Q: What does HSE06 without dispersion (on r2SCAN+rVV10's structures) give for HfS2 (P63/mmc) (scheme: MBD-FI, parts: layers)?
A: The exfoliation energy in HSE06 without a dispersion term is -2.1 meV/Å².